Calculated properties

According to DFT (r2SCAN), cubic Ba2PdCmO6 (space group #225) has an absorption of a small sphere in water (400 to 700 nm) of 8.6 μm²/μm³ and an absorption of a small sphere in water (700 to 1350 nm) of 22 μm²/μm³. According to DFT (r2SCAN), rhombohedral Mn1 Ni8 Zr3 (space group #160) has a mean Bader charge (Zr) of 1.51 e, a mean Bader charge (Mn) of 0.46 e and a mean Bader charge (Ni) of -0.62 e. According to DFT (r2SCAN), monoclinic In5 Mn2 Nb4 (space group #10) has an elastic constant (C44) of 69.5 GPa, an elastic constant (C55) of 54.0 GPa, an elastic constant (C66) of 71.6 GPa, an elastic constant (C15) of -16.7 GPa, an elastic constant (C25) of 9.3 GPa and an elastic constant (C35) of 10.7 GPa. At the DFT (r2SCAN) level, tetragonal Cu4 Ga1 Y5 (space group #123) (+1.2% uniaxial deformation along [001]) shows a volume of 21.3 Å³ per atom. At the DFT (r2SCAN) level, tetragonal Ag3PO4 (silver phosphate) (space group #121) (remark: has imaginary modes) shows a most imaginary phonon frequency of -39 cm-1, a highest phonon frequency of 1034 cm-1 and a highest longitudinal phonon frequency at gamma of 1031 cm-1. According to DFT (r2SCAN), Ca2Rh4IrB4 (space group Fmmm) has a states at Fermi level with spin-orbit coupling of 0.36 per eV per atom and a cohesive energy with spin-orbit coupling of 5.83 eV/atom. According to r2SCAN+rVV10, C24H34N4NiS4 (space group P-1) has an energy above hull of 161 meV/atom, a cohesive energy of 4.56 eV/atom and a density of 1.45 g/cm³. At the r2SCAN+rVV10 level, orthorhombic P3 Rb2 (space group #69) shows a gap slope with pressure of -26.7 meV/GPa, a calculated gap slope with log volume of 0.51 eV, a calculated least direct gap slope with log volume of 0.51 eV and a hydrostatic bulk modulus of 19.2 GPa. At the DFT (PBEsol) level, cubic Mn1 Pt2 Sn1 (space group #225) shows a volume of 16.1 Å³ per atom. At the hybrid DFT (HSE06) level, trigonal Mg6 Ni1 O9 Zn2 (space group #164) shows a calculated least direct gap of 4.01 eV. According to r2SCAN with spin–orbit coupling, orthorhombic Sr2PbO4 (strontium orthoplumbate) (space group #55) has a valence spin splitting of 0.00 meV, a valence spin splitting coefficient α of 0.00 eV Å, a conduction spin splitting of 0.00 meV and a conduction spin splitting coefficient α of 0.00 eV Å. According to DFT (r2SCAN), cubic Mn2 Ni1 Te4 (space group #227) has an electrons per atom (filled shells, Ni 3d) of 8.9, a band centre from the Fermi level (filled shells, Ni 3d) of -1.93 eV, an electrons per atom (filled shells, Mn 3d) of 5.5, a band centre from the Fermi level (filled shells, Mn 3d) of -3.47 eV, an electrons per atom (filled shells, Te 5s) of 1.9 and a band centre from the Fermi level (filled shells, Te 5s) of -11.51 eV. At the hybrid DFT (HSE06) level, a vacancy of O next to interstitial H in HfZrO4 (space group Pc) (an ordered alloy) shows a transition level above valence band (-1/-2) of 5.18 eV, a transition level below conduction band (-1/-2) of 0.41 eV, a transition level above valence band (-2/-3) of 5.38 eV and a transition level below conduction band (-2/-3) of 0.20 eV. According to r2SCAN+rVV10, hexagonal Gd6 Ni1 Te2 (space group #189) has a density of 8.60 g/cm³. At the r2SCAN+rVV10 level, monoclinic Br6 In1 K2 Tl3 (space group #12) shows an electrons per atom (filled shells, K 3p) of 6.0, a band centre from the valence band top (filled shells, K 3p) of -13.17 eV, an electrons per atom (filled shells, Tl 6s) of 2.0, a band centre from the valence band top (filled shells, Tl 6s) of -4.27 eV, an electrons per atom (filled shells, Tl 6p) of 0.8 and an electrons per atom (filled shells, In 5s) of 1.9. At the PET-OMat-S (machine-learned potential) level, tetragonal Cu1 Ga1 Hg2 Te4 (space group #121) (remark: without LO-TO splitting) shows a highest zone-center phonon frequency of 177 cm⁻¹. According to hybrid DFT (HSE06), rhombohedral Bi1 Li1 Mg2 Te1 (space group #160) has a calculated least direct gap of 1.55 eV. According to DFT (r2SCAN), tetragonal B2 Mn1 Mo4 Si1 (space group #140) has a plasma frequency of 2.70 eV, a rms Fermi velocity of 2.54 ×10⁵ m/s, a resistivity times mean free path of 18.9 ×10⁻¹⁶ Ω m², a lowest plasma frequency of 2.60 eV, a highest plasma frequency of 2.87 eV and a resistivity times mean free path along best axis of 17.2 ×10⁻¹⁶ Ω m². According to DFT (r2SCAN), tetragonal Ga1 Na1 Te2 (space group #140) has a volume of 29.1 Å³ per atom. According to r2SCAN+rVV10, La4IrTe3 (space group Cmmm) has a unscreened plasma energy of free electrons of 2.25 eV, a least unscreened plasma energy over polarisations of 1.90 eV, a lowest plasmon of 13.64 eV, a sunlight absorbed by an opaque piece of 65 %, a daylight through a 10 nm film of 53 % and a width of hyperbolic range of 0.00 eV. According to DFT (r2SCAN), hexagonal Sr1 Y3 (space group #187) has a field gradient Vzz (Sr) of -8.51 ×10²¹ V/m², a quadrupole coupling size (Sr) of 62.8 MHz and a highest NQR line (Sr) of 10.5 MHz. According to DD-PBE0, NiAs-type BaO (space group P63/mmc) (-2% biaxial strain in the (10-10) plane) has a calculated band gap of 4.23 eV. Experimentally, unstrained BaO (Fm-3m) has a band gap of 4.2 eV (single crystal). According to DFT (PBEsol), tetragonal Ag1 Ga1 Pd2 (space group #123) has a volume of 14.8 Å³ per atom. According to DFT (r2SCAN), 193Ir Mössbauer spectroscopy of tetragonal Ir1 Ta2 V1 (space group #131) has an isomer shift against Ir metal (Ir) of 1.66 mm/s.